{"compound": "CaCd3O4", "space_group": "Cmmm", "method": "DFT (r2SCAN)", "unit cell volume (16 atoms) [Å³]": 210.7}
{"compound": "orthorhombic Dy₂AlGe", "space_group": "Amm2", "method": "DFT (r2SCAN)", "unit cell volume (Z = 2) [Å³]": 188.3}
{"compound": "trigonal ZrCrN₂", "space_group": "P-3m1", "method": "DFT (PBEsol)", "remark": "not the ground state", "unit cell volume [Å³]": 41.63, "number of formula units Z": 1}
{"compound": "orthorhombic TiNb₂", "space_group": "Cmmm", "method": "DFT (PBEsol)", "unit cell volume [Å³]": 205.1, "number of atoms in the cell": 12}
{"compound": "rhombohedral LaAu₄AgGa₂", "space_group": "R-3m", "method": "DFT (PBEsol)", "unit cell volume (hexagonal axes, Z = 3) [Å³]": 466.0, "volume per atom [Å³]": 19.42}
{"compound": "rhombohedral HgPtF₆", "space_group": "R-3", "method": "DFT (PBE)", "unit cell volume (hexagonal axes, 24 atoms) [Å³]": 369.6}
{"compound": "tetragonal Zn₄O₂NF", "space_group": "I-4", "method": "DFT (r2SCAN)", "unit cell volume [Å³]": 198.6, "number of atoms in the cell": 16}
{"compound": "rhombohedral Zr₂B₂N", "space_group": "R-3m", "method": "DFT (r2SCAN)", "unit cell volume (hexagonal axes, Z = 3) [Å³]": 165.3}
{"compound": "La2W3O12", "space_group": "C2/c", "method": "DFT (r2SCAN)", "unit cell volume [Å³]": 1034, "number of atoms in the cell": 68, "volume per atom [Å³]": 15.21}
{"compound": "PbS2", "space_group": "I4/mcm", "method": "r2SCAN+rVV10", "unit cell volume [Å³]": 280.9, "number of formula units Z": 4, "volume per atom [Å³]": 23.41}
{"compound": "diaspore (AlO(OH))", "space_group": "Pnma", "method": "vdW-DF2", "unit cell volume (Z = 4) [Å³]": 126.9}
{"compound": "NaTl-type LiCd", "space_group": "Fd-3m", "method": "DFT (r2SCAN)", "unit cell volume [Å³]": 297.1, "number of formula units Z": 8}
{"compound": "rhombohedral Al₅P₃AsSb", "space_group": "R3m", "method": "GFN1-xTB (tight binding)", "unit cell volume (hexagonal axes) [Å³]": 662.0, "number of atoms in the cell": 30, "volume per atom [Å³]": 22.07}
{"compound": "GaAl5N5As", "space_group": "Cm", "method": "PET-OMAD-S (machine-learned potential)", "unit cell volume [Å³]": 290.2, "number of formula units Z": 2}
{"compound": "LaNiRhSn2", "space_group": "P4/nmm", "method": "DFT (r2SCAN)", "unit cell volume [Å³]": 212.5, "number of formula units Z": 2, "volume per atom [Å³]": 21.25}
{"compound": "SrMg2Sb2", "space_group": "P-3m1", "method": "DFT (PBEsol)", "unit cell volume [Å³]": 147.9, "number of atoms in the cell": 5}
{"compound": "trigonal CaAg₂S₂", "space_group": "P-3m1", "method": "WC", "unit cell volume [Å³]": 100.4, "number of formula units Z": 1}
{"compound": "monoclinic SnGeSi₆O₁₆", "space_group": "C2/m", "method": "DFT (PBE)", "unit cell volume [Å³]": 421.5, "number of formula units Z": 2}
{"compound": "cubic LiAlCr₄S₈", "space_group": "F-43m", "method": "DFT (r2SCAN)", "unit cell volume [Å³]": 1005, "number of formula units Z": 4}
{"compound": "tetragonal HfWO₄", "space_group": "P4/mmm", "method": "DFT (PBEsol)", "unit cell volume (6 atoms) [Å³]": 60.69}
{"compound": "triclinic In₄Ga₃Te₆Se", "space_group": "P-1", "method": "DFT (PBEsol)", "unit cell volume (Z = 1) [Å³]": 370.6}
{"compound": "rhombohedral Dy₃Hg₄Cd", "space_group": "R-3m", "method": "r2SCAN+rVV10", "unit cell volume (hexagonal axes, 24 atoms) [Å³]": 565.9}
{"compound": "Rb2PdI6", "space_group": "I4/m", "method": "SevenNet-0 (machine-learned potential)", "remark": "doubtful", "unit cell volume [Å³]": 751.2, "number of formula units Z": 2}
{"compound": "cubic antiperovskite Sr3GeO", "space_group": "Pm-3m", "method": "PBE+D3", "unit cell volume (Z = 1) [Å³]": 130.5}
{"compound": "Y3Au2Zn", "space_group": "P4/mmm", "method": "MACE-MPA-0 (machine-learned potential)", "unit cell volume [Å³]": 140.1, "number of atoms in the cell": 6}
{"compound": "In2ScAlO4", "space_group": "P-3m1", "method": "SevenNet-0 (machine-learned potential)", "unit cell volume [Å³]": 110.7, "number of atoms in the cell": 8}
{"compound": "H-phase Ti₂AlC", "method": "PET-OMat-S (machine-learned potential)", "unit cell volume (8 atoms) [Å³]": 112.0, "volume per atom [Å³]": 14.00}
{"compound": "LuAlO3", "space_group": "Pnma", "method": "SCAN", "unit cell volume (20 atoms) [Å³]": 197.2}
{"compound": "orthorhombic Cs₃AuPb₄", "space_group": "Pmmn", "method": "DFT (r2SCAN)", "unit cell volume (16 atoms) [Å³]": 731.8}
{"compound": "monoclinic Pb₅Te₃SSe", "space_group": "Cm", "method": "DFT (r2SCAN)", "unit cell volume [Å³]": 645.2, "number of formula units Z": 2}
{"compound": "trigonal W₂RuNi₂Si₄", "space_group": "P3m1", "method": "SevenNet-0 (machine-learned potential)", "remark": "doubtful: it relaxed to a cell whose proportions differ from the given one's by over 8%", "unit cell volume (Z = 1) [Å³]": 133.1}
{"compound": "ScCoAl5", "space_group": "P4/mmm", "method": "DFT (r2SCAN)", "unit cell volume [Å³]": 111.6, "number of atoms in the cell": 7, "volume per atom [Å³]": 15.95}